Task: estimate the r²SCAN result for orthorhombic BSc2Si2 (No. 71).
Answer: cell volume 148.8 Å³, number of formula units Z 2 and volume per atom 14.88 Å³

Q: What does r²SCAN give for RbSb (P212121)?
A: The unit cell volume (Z = 8) is 694.7 Å³.

Task: estimate the PBEsol result for orthorhombic As3In6P2Sb (No. 25).
Answer: unit cell volume (12 atoms) 338.4 Å³

Q: What does HSE06 give for GaAsO4 (C2221)?
A: The cell volume V is 380.1 Å³ and the number of formula units Z is 4.

Task: estimate the HSE06 result for triclinic CuLu3O6 (No. 2).
Answer: cell volume V 122.8 Å³ and number of formula units Z 1

Q: What does r²SCAN give for B2 AlPt (No. 221)?
A: The unit cell volume (2 atoms) is 28.82 Å³.

Task: estimate the r²SCAN result for tetragonal Ca4GeS5 (No. 79).
Answer: cell volume 457.9 Å³ and number of atoms in the cell 20

Task: estimate the HSE06 result for orthorhombic GaO4ScZn (No. 74).
Answer: unit-cell volume (28 atoms) 311.6 Å³

Task: estimate the PET-OMat-S (machine-learned potential) result for tetragonal Cd3GaIn4Zr8 (No. 139).
Answer: unit cell volume 690.8 Å³, number of atoms in the cell 32 and volume per atom 21.59 Å³

Q: What does PET-MAD-S 1.6 (machine-learned potential) give for monoclinic As2GaIn (No. 8)?
A: The volume of the unit cell is 615.4 Å³, the number of formula units Z is 6 and the volume per atom is 25.64 Å³.

Q: What does SevenNet-l3i5 (machine-learned potential) give for NaRhO2 (R-3m)?
A: The unit cell volume (hexagonal axes) is 161.3 Å³ and the number of formula units Z is 3.

Task: estimate the r²SCAN result for NiAl2ZrN4 (Pc).
Answer: unit cell volume 866.4 Å³ and number of formula units Z 10

Task: estimate the r²SCAN result for monoclinic ordered Rb1.5Li0.5O (No. 12).
Answer: unit cell volume 1032 Å³ and number of atoms in the cell 48

Q: What does r²SCAN give for hexagonal KPtSe (No. 187)?
A: The cell volume is 77.28 Å³, the number of formula units Z is 1 and the volume per atom is 25.76 Å³.

Task: estimate the r²SCAN result for hexagonal B12Ta5Tm (No. 191).
Answer: unit cell volume (18 atoms) 169.0 Å³

Task: estimate the HSE06 result for tetragonal CsNbO6Te (No. 91).
Answer: unit-cell volume (Z = 4) 547.9 Å³